Within MACE-MPA-0 (machine-learned potential), HgSO4 in F-43m is found to have a conventional cell volume of 632.2 Å³ and a number of atoms in the cell of 24.
Within PBEsol, VTaGe in P-62m, #189 is found to have a cell volume V of 135.1 Å³ and a number of formula units Z of 3.
Si5C in P3m1 was studied in r2SCAN+rVV10, where its cell volume (Z = 1) equals 99.97 Å³.
Sc3Y2N5 in C2/m, #12 was studied in PET-MAD-S 1.6+D3(BJ) (machine-learned potential), where its conventional cell volume (Z = 2) equals 250.9 Å³ and its volume per atom equals 12.55 Å³.
Rh2Mg3Y4 in P2/m, #10 was studied in r2SCAN+rVV10, where its unit cell volume (Z = 1) equals 221.3 Å³ and its volume per atom equals 24.59 Å³.
Bi2Ba in P21/m, #11 was studied in r2SCAN+rVV10, where its unit cell volume equals 224.9 Å³ and its number of atoms in the cell equals 6.
Zr3Sc4RbN8 in P63/mmc, #194 was studied in r²SCAN, where its unit cell volume (Z = 2) equals 406.7 Å³.
TiOF in P4/mmm was studied in r²SCAN, where its unit cell volume equals 32.07 Å³ and its number of atoms in the cell equals 3.